First-principles data

Within r²SCAN, Cu4SnP10 (#160) (temp. 600 K) is found to have a frequency below which phonons contribute 50% of κ_L in 100 nm grains of 126 cm⁻¹ and a frequency below which phonons contribute 90% of κ_L in 100 nm grains of 180 cm⁻¹.